First-principles data

We ran DFT (PBEsol) on Pt2P3N (space group P21) (-4.5% uniaxial strain parallel to [010]) and found that its calculated direct band gap is 0.901 eV.

We ran r2SCAN meta-GGA on MoFe2Ni (space group I-4m2) and found that its bare intraband plasma frequency ħω_p is 4.38 eV, its smallest eigenvalue of the unscreened plasma frequency tensor is 3.47 eV, its lowest plasmon energy is 14.80 eV, its αs (opaque sample) is 38 %, its T_lum (film thickness 10 nm) is 11 % and its energy width ΔE of the hyperbolic window is 0.00 eV.

We ran r2SCAN meta-GGA on Co2MnAl (space group P4/mmm) and found that its nearest-neighbour bond length d(Co–Al) is 2.45 Å and its nearest-neighbour bond length d(Co–Mn) is 2.45 Å.

We ran r²SCAN+rVV10 shifted to the HSE06 gap on C10H8O4 (space group P-1) and found that its calculated energy difference ΔE (absorption onset minus band gap) is 0.31 eV, its direct optical absorption onset E_onset at 10 μm⁻¹ is 3.32 eV, its α_dir(589 nm) is 0.00 per μm and its photovoltaic efficiency limit of a 0.5 μm film from direct optical transitions is 4.4 %.

We ran r2SCAN meta-GGA on Cu2Ga2Se3S (space group C2) and found that its hull distance is 4 meV/atom, its energy of cohesion is 3.61 eV atom⁻¹ and its mass density is 5.30 g/cm³.

When TiGeTe4 (space group Cmc21) is calculated with HSE06+SOC, the carrier concentration n = p in the undoped material at room temperature is 1.3e+14 cm⁻³, the carrier concentration n = p in the undoped material at 600 K is 1.8e+17 cm⁻³ and the carrier concentration n = p in the undoped material at 900 K is 3.1e+18 cm⁻³.

When Cu on C's site in 4H-SiC (space group P63mc) (site 2a at 0 0 0.19) is calculated with HSE06 hybrid DFT (remark: further charges may be stable), the acceptor ionization energy (0/1-) is 2.57 eV, the (0/1-) CTL below the CBM is 0.57 eV, the (1-/2-) CTL above the VBM is 3.06 eV and the (1-/2-) CTL below the CBM is 0.08 eV.

When Ta3Mn8Al (space group P3m1) is calculated with r2SCAN meta-GGA, the stiffness matrix element C11 is 263 GPa, the stiffness matrix element C12 is 45.8 GPa, the stiffness matrix element C13 is 54.6 GPa, the stiffness matrix element C33 is 296 GPa, the stiffness matrix element C44 is 94.4 GPa and the stiffness matrix element C14 is 2.6 GPa.